DFT-PBEsol gives NbDyO4 in C2/c, No. 15 a unit cell volume (Z = 4) of 291.2 Å³. DFT-r2SCAN gives Hf3Sc2N4 in P-3m1, No. 164 a volume of the conventional unit cell of 114.9 Å³, a number of atoms in the cell of 9 and a volume per atom of 12.77 Å³. r2SCAN+SOC predicts that IrRuY in Imma, No. 74 has a unit cell volume (12 atoms) of 212.9 Å³. rev-vdW-DF2 predicts that CuLaOSe in P4/nmm, No. 129 has a unit cell volume of 146.5 Å³ and a number of atoms in the cell of 8. optB88-vdW gives Sn2BaF6 in Immm, No. 71 a conventional cell volume of 323.9 Å³ and a number of formula units Z of 2. DFT-r2SCAN predicts that Al3GaTi4 in Pmmm, No. 47 has a unit cell volume of 127.3 Å³, a number of formula units Z of 1 and a volume per atom of 15.91 Å³. PET-OMAD-S (machine-learned potential) predicts that VCu2MgO4 in P-6m2, No. 187 has a unit cell volume of 88.42 Å³, a number of formula units Z of 1 and a volume per atom of 11.05 Å³. OFR2 gives SnSc2O in P63/mmc, No. 194 a conventional cell volume (Z = 2) of 131.3 Å³. DFT-r2SCAN gives CuRh5 in C2/m, No. 12 a volume of the unit cell (12 atoms) of 161.3 Å³. PET-OMat-S (machine-learned potential) gives Fe2VSc in P4/mmm, No. 123 a volume of the unit cell (Z = 1) of 53.26 Å³. DFT-r2SCAN gives Al2B3P5 in Imm2, No. 44 a volume of the conventional unit cell (Z = 2) of 295.7 Å³. DFT-r2SCAN gives ScPO4 in I-4, No. 82 a unit cell volume of 260.2 Å³ and a number of atoms in the cell of 12. DFT-r2SCAN gives Au2YbSi2 in I4/mmm, No. 139 a unit-cell volume of 184.7 Å³ and a number of formula units Z of 2. DFT-PBEsol gives ZnCdS2 in P-4m2, No. 115 a volume of the conventional unit cell of 87.47 Å³ and a number of atoms in the cell of 4. DFT-PBEsol gives monoclinic Bi2O3 a cell volume V of 324.6 Å³ and a number of formula units Z of 4. SevenNet-l3i5+D3(BJ) (machine-learned potential) gives SrAl6ZrO12 in C2 a conventional cell volume (40 atoms) of 480.5 Å³.